DFT results

Within r2SCAN, CaHfNi2 (space group P4/mmm) is found to have a volume of the unit cell (Z = 1) of 71.56 Å³.
rhombohedral GST-124 (space group R3m) was studied in LDA, where its volume of the unit cell (hexagonal axes) equals 627.9 Å³ and its number of formula units Z equals 3.
Within PET-MAD-S 1.6+D3(BJ) (machine-learned potential), hexagonal BiSF (space group P63mc) is found to have a volume of the unit cell (6 atoms) of 128.3 Å³ and a volume per atom of 21.38 Å³.
Within LDA, Ga2Al2Sb3As (space group Pm) is found to have a volume of the unit cell of 211.7 Å³ and a number of formula units Z of 1.
Within r²SCANh, Mg5CdS2Se2Te2 (space group P1) is found to have a volume of the unit cell (Z = 1) of 328.8 Å³.
Within LDA, orthorhombic Sc3Al2N5 (space group Immm) is found to have a volume of the unit cell (20 atoms) of 195.9 Å³.
Within r²SCAN+rVV10, hexagonal barium diiodide is found to have a volume of the unit cell of 373.0 Å³, a number of atoms in the cell of 9 and a volume per atom of 41.44 Å³.
Within r²SCAN+rVV10, trigonal Ti2OSe2 (space group P-3m1) is found to have a volume of the unit cell of 170.0 Å³ and a number of atoms in the cell of 10.
Within BEEF-vdW, tetragonal Co3Pd5 (space group P4/mmm) is found to have a volume of the unit cell of 113.2 Å³ and a number of atoms in the cell of 8.
Within PBE+D3(BJ), rock-salt magnesium monoxide is found to have a volume of the unit cell of 74.61 Å³ and a number of formula units Z of 4.
Within r²SCAN+U, monoclinic Y7Cu16TcO32 (space group C2) is found to have a volume of the unit cell of 1197 Å³, a number of atoms in the cell of 112 and a volume per atom of 10.69 Å³.
Within MACE-MPA-0 (machine-learned potential), AgCuSO4 (space group I-4) is found to have a volume of the unit cell of 200.5 Å³ and a number of atoms in the cell of 14.
cubic Li2NiPb (space group F-43m) was studied in r2SCAN, where its volume of the unit cell (16 atoms) equals 244.2 Å³.
Within r2SCAN, trigonal Ni10Zn8GeAs2 (space group P-3m1) is found to have a volume of the unit cell of 271.3 Å³ and a number of formula units Z of 1.
tetragonal TiPtFeAl (space group I-4m2) was studied in r2SCAN, where its volume of the unit cell (8 atoms) equals 110.7 Å³.
HfZrNbS6 (space group P312) was studied in r²SCAN+D3(BJ), where its volume of the unit cell (Z = 1) equals 191.4 Å³.
tetragonal CaPbF4 (space group P4/mmm) was studied in rMS-RPBEl, where its volume of the unit cell (6 atoms) equals 97.84 Å³.
beta-FeP4 (space group C2/c) was studied in r2SCAN, where its volume of the unit cell equals 567.2 Å³ and its number of atoms in the cell equals 40.
Within PBEsol, orthorhombic PtPdGeSi (space group Pmc21) is found to have a volume of the unit cell of 123.0 Å³, a number of formula units Z of 2 and a volume per atom of 15.37 Å³.
wolframite-type magnesium wolframate was studied in r2SCAN, where its volume of the unit cell equals 131.2 Å³ and its number of atoms in the cell equals 12.
Within HSE06, triclinic Nd8YCr7O24 (space group P-1) is found to have a volume of the unit cell of 476.0 Å³ and a number of atoms in the cell of 40.
Within r2SCAN, Cs2AgNbS4 (space group Fddd) is found to have a volume of the unit cell of 2123 Å³ and a number of atoms in the cell of 64.
Within r2SCAN, hexagonal strontium monoaluminate (space group P6322) is found to have a volume of the unit cell of 195.6 Å³ and a number of formula units Z of 2.
trigonal Co2SiGe2 (space group P-3m1) was studied in SCAN+rVV10, where its volume of the unit cell equals 63.04 Å³, its number of atoms in the cell equals 5 and its volume per atom equals 12.61 Å³.